Computed values

Sc2CF2 (R-3m, no. 166) / r2SCAN+rVV10 / shear modulus: 40.8 GPa / Young's modulus: 101 GPa / Poisson ratio: 0.24 / density: 3.58 g/cm³ / hydrostatic bulk modulus: 42.7 GPa / universal anisotropy index: 8.4
YAlGeO5 (Pbam) / r2SCAN / shear modulus: 107 GPa / Young's modulus: 273 GPa / Poisson ratio: 0.27 / density: 5.27 g/cm³ / hydrostatic bulk modulus: 196 GPa / universal anisotropy index: 0.14
Tl7Ru8O28 (R-3m, no. 166) / r2SCAN / shear modulus: 76 GPa / Young's modulus: 196 GPa
InGaHf2N2Cl2 (P-3, no. 147) / r2SCAN / shear modulus: 11 GPa / Young's modulus: 31 GPa
In2V2O7 (Cm, no. 8) / r2SCAN+U / shear modulus: 46.8 GPa / Young's modulus: 126 GPa / Poisson ratio: 0.34 / density: 5.02 g/cm³ / hydrostatic bulk modulus: 132 GPa / universal anisotropy index: 0.51
Mg2Sn2As3P (C2, no. 5) / r2SCAN+rVV10 / shear modulus: 25.6 GPa / Young's modulus: 66.9 GPa / Poisson ratio: 0.31 / density: 4.21 g/cm³ / hydrostatic bulk modulus: 57.2 GPa / universal anisotropy index: 0.80
Mg4VO5 (I4/m) / r2SCAN+U / shear modulus: 129 GPa / Young's modulus: 309 GPa / Poisson ratio: 0.20 / density: 3.99 g/cm³ / hydrostatic bulk modulus: 171 GPa / universal anisotropy index: 0.01
LaNiAsN (P4/nmm) / r2SCAN / shear modulus: 70.6 GPa / Young's modulus: 181 GPa / Poisson ratio: 0.28 / density: 7.46 g/cm³ / hydrostatic bulk modulus: 137 GPa / universal anisotropy index: 0.18